Within PET-OMAD-S (machine-learned potential), monoclinic In3GaP2Sb2 (Cm) is found to have a formation energy per atom of -0.1 eV atom⁻¹. Within HSE06, the point defect N_S in wurtzite-stannite Cu2ZnSnS4 (2a position with (x, y, z) = (0, 0.67, 0.38)) (remark: further charges may be stable) is found to have a trap level E_t − E_v (0/-) of 0.55 eV and a trap depth E_c − E_t (0/-) of 0.67 eV. tetragonal Zr2Pt2InBi (I-42d) was studied in HSE06, where its computed minimum direct band gap equals 1.17 eV, its computed E_gap with SO coupling equals 1.04 eV and its computed smallest direct gap including spin–orbit coupling (SOC) equals 1.04 eV. Within r2SCAN, orthorhombic CuSbS (Pnma) is found to have a lowest optical phonon frequency at Γ (imaginary shown as negative) of 28.45 cm⁻¹. Within r2SCAN, tetragonal MgTa4Rh5 (P4/mmm) (remark: metallic, and in good metals electrons carry most of the heat) is found to have a Pugh's ductility index (B/G) of 2.80, a longitudinal sound velocity of 4.73 km/s, a shear sound velocity of 2.33 km/s, a mean sound speed of 2.61 km/s, a θ_D of 312 K and a theoretical minimum κ_L of 0.84 W/m-K. Within r²SCAN+D3(BJ), triclinic C4H8N3O4As (P1) (P = 2 GPa) (remark: doubtful) is found to have a cell parameter along the b axis of 6.066 Å. Within PBEsol, orthorhombic Y2ScInN4 (Cmmm) is found to have a volume per atom of 13 Å³/atom. orthorhombic MnAl2AsO8 (Cmmm) was studied in r²SCAN+U, where its EFG V_zz (Mn) equals 4.83 ×10²¹ V/m², its Mn quadrupolar asymmetry parameter η_Q equals 0.87, its abs(C_Q) for Mn equals 38.5 MHz, its frequency of the uppermost Mn NQR line equals 10.4 MHz, its EFG V_zz (Al) equals 1.56 ×10²¹ V/m² and its Al quadrupolar asymmetry parameter η_Q equals 0.50. Within r2SCAN, hexagonal Co12P7 (P-6) is found to have an avg. Bader vol. (Co) of 9.5 Å3 and an avg. Bader vol. (P) of 12.4 Å3. tetragonal CaCoGe3 (I4mm) was studied in r2SCAN, where its wavelength of the reflectance dip equals 550 nm and its reflectivity at the dip wavelength equals 53 %. monoclinic KOH (P21/c) was studied in r2SCAN, where its K-projected ⟨ω_ph⟩ equals 127 cm⁻¹, its O-projected ⟨ω_ph⟩ equals 270 cm⁻¹ and its H-projected ⟨ω_ph⟩ equals 1680 cm⁻¹. monoclinic Mg2Hf2As3P (Pm) was studied in HSE06, where its DOS near E_F (about ±0.4 eV) equals 0.111 states/eV per atom and its ΔH_mix relative to MgHfAs2 (R-3m) and MgHfP2 (R-3m) equals 3.883 meV per atom.